magnesium beryllium titanium nitride (Mg2Be2TiN4) in R-3m, #166 was studied in DFT-HSE06 (remark: with a line 97% as strong at 749 cm⁻¹), where its HSE06 Raman shift of the most intense line equals 507 cm⁻¹.